Calculated properties

When Nb6PbSi (space group Pm-3) is calculated with r2SCAN, the unit-cell volume (8 atoms) is 145.2 Å³. We ran PBEsol on In (space group Cmcm) and found that its volume of the unit cell (4 atoms) is 103.1 Å³ and its volume per atom is 25.78 Å³. When ThFeGe2 (space group P21/m) is calculated with r2SCAN, the unit cell volume is 154.0 Å³ and the number of atoms in the cell is 8. When NaHS (space group P4/nmm) is calculated with SevenNet-l3i5+D3(BJ) (machine-learned potential), the unit cell volume is 110.9 Å³, the number of formula units Z is 2 and the volume per atom is 18.48 Å³. We ran r2SCAN+rVV10 on Cs2LiInI4 (space group P2/m) and found that its unit cell volume is 355.0 Å³ and its number of atoms in the cell is 8. We ran r2SCAN on Zn2Sn2As3P (space group C2) and found that its conventional cell volume is 393.1 Å³ and its number of formula units Z is 2. When YCuMnGe2 (space group I-4m2) is calculated with HISS, the unit cell volume is 179.8 Å³ and the number of formula units Z is 2. We ran r2SCAN on chalcopyrite AgGaSe2 (space group I-42d) and found that its cell volume (Z = 4) is 397.4 Å³. When In2Ga3P3S3 (space group Pmm2) is calculated with r2SCAN, the cell volume V (Z = 1) is 255.2 Å³ and the volume per atom is 23.20 Å³. When In2NpCl6 (space group P42/mnm) is calculated with r2SCAN+rVV10, the cell volume V is 625.0 Å³ and the number of formula units Z is 2. We ran r2SCAN on Y2FeCo3 (space group P63/mmc) and found that its volume of the conventional unit cell is 191.3 Å³, its number of atoms in the cell is 12 and its volume per atom is 15.94 Å³. We ran r2SCAN on YRu6As4 (space group P-6m2) and found that its unit cell volume (11 atoms) is 168.5 Å³. We ran HSE06 on TiNbCo5Pt (space group Pmm2) and found that its conventional cell volume is 95.35 Å³, its number of atoms in the cell is 8 and its volume per atom is 11.92 Å³. When Ge (space group Cmcm) is calculated with Tersoff (force field), the volume of the unit cell is 600.9 Å³ and the number of atoms in the cell is 24. We ran PET-OMat-S (machine-learned potential) on ScAgO2 (space group P63/mmc) and found that its conventional cell volume is 113.2 Å³ and its number of formula units Z is 2. We ran PBEsol on FeCo2NiB2 (space group Cm) and found that its unit cell volume (Z = 2) is 101.8 Å³.